| Crystal | Symmetry | Case | Method | Lattice specific heat C<sub>v</sub> at 298 K (harmonic phonons, ML potential) [J/(mol K)] |
|---|---|---|---|---|
| LiPdH | P-6m2, no. 187 | element: Pd | a learned potential, harmonic, at constant volume, on a structure that the potential relaxed and DFT didn't | 50.7 |
| TlCuBe<sub>2</sub>Te<sub>4</sub> | Pc, no. 7 | - | a learned potential, harmonic, at constant volume, on a structure that the potential relaxed and DFT didn't | 180.0 |